Q: What does r²SCAN give for palladium diselenide (PdSe2) (Pbcn)?
A: The energy above hull (E<sub>hull</sub>) is 110 meV/atom, the E<sub>coh</sub> is 3.27 eV/atom, the density of states at the Fermi energy is 0.57 per eV per atom, the unrenormalised electronic heat capacity coefficient is 4.05 mJ/(mol K²) and the mass density is 7.04 g/cm3.
Measurements on PdSe2 (distorted pyrite-type orthorhombic, Pbca) find a density of 6.77 g/cm³.

Task: estimate the r²SCAN result for Ti11Se4 (C2/m).
Answer: heat capacity at constant volume (50 K) 58 J/(mol K), heat capacity at constant volume (100 K) 195 J/(mol K), heat capacity at constant volume (200 K) 310 J/(mol K), heat capacity at constant volume (298 K) 344 J/(mol K), heat capacity at constant volume (600 K) 366 J/(mol K) and heat capacity at constant volume (1000 K) 370 J/(mol K)

Task: estimate the PET-MAD, harmonic, at constant volume, on a structure that the potential relaxed and DFT didn't result for Ti2GeO5 (Imma).
Answer: lattice specific heat C<sub>v</sub> at 298 K (harmonic phonons, ML potential) 151.2 J/(mol K)

Task: estimate the r2SCAN+rVV10 result for Fr3Am2Cl8 (P-1).
Answer: energy above hull (E<sub>hull</sub>) 35 meV/atom, density of states at the Fermi energy 0.57 per eV per atom, unrenormalised electronic heat capacity coefficient 17.6 mJ/(mol K²), mass density 5.09 g/cm3 and ΔE<sub>f</sub> with SOC -2.390 eV/atom

Q: What does r2SCAN+rVV10 give for Sc5BiSb4 (Immm)?
A: The energy above hull (E<sub>hull</sub>) is 4 meV/atom, the E<sub>coh</sub> is 4.56 eV/atom, the density of states at the Fermi energy is 0.15 per eV per atom, the unrenormalised electronic heat capacity coefficient is 3.5 mJ/(mol K²), the mass density is 6.00 g/cm3 and the ΔE<sub>f</sub> with SOC is -1.073 eV/atom.

Q: What does PBEsol+DMFT give for Rh<sub>5</sub>Pb (R32)?
A: The Sommerfeld coefficient γ is 30.756 mJ/(mol K²).

Task: estimate the r²SCAN result for potassium nitrite (KNO2) (Cm).
Answer: vibrational entropy S<sub>vib</sub> at T = 50 K 19.2 J/(mol K), vibrational entropy S<sub>vib</sub> at T = 100 K 51.2 J/(mol K), vibrational entropy S<sub>vib</sub> at T = 200 K 96.4 J/(mol K), vibrational entropy S<sub>vib</sub> at T = 298 K 125.6 J/(mol K), vibrational entropy S<sub>vib</sub> at T = 600 K 183.2 J/(mol K) and vibrational entropy S<sub>vib</sub> at T = 1000 K 230.0 J/(mol K)
In experiments on KNO2 (rhombic), the standard entropy is 36.35 cal/(mol K) (298 K).

Q: What does r²SCAN give for VPdSi (Pnma)?
A: The energy above hull (E<sub>hull</sub>) is 56 meV/atom, the E<sub>coh</sub> is 5.06 eV/atom, the density of states at the Fermi energy is 0.10 per eV per atom, the unrenormalised electronic heat capacity coefficient is 0.66 mJ/(mol K²) and the mass density is 7.21 g/cm3.